First-principles data

| Compound | Symmetry | Case | Theory | HSE06 defect acceptor level above the VBM [eV] | HSE06 ionization energy of the deepest defect level, measured from the nearer band edge [eV] |
|---|---|---|---|---|---|
| molybdenite (MoS2) | P63/mmc, #194 | Cl in an interstitial position (Cl_{i}) | the study of a defect in HSE06 (with r²SCAN+rVV10's lattice and size correction) | 0.57 | 0.57 |